First-principles data

compound  symmetry  theory  electron effective mass [m₀]
Ag4CdSi2S7  Cc  r2SCAN  0.25